Computed values

- PbHg$_{2}$ZnTe$_{4}$ (space group No. 25): HSE06 hybrid DFT unit cell volume 291.2 Å³, number of atoms in the cell 8
- FePt$_{2}$Ni (space group No. 47): EAM (force field) unit cell volume 50.87 Å³, number of formula units Z 1, volume per atom 12.72 Å³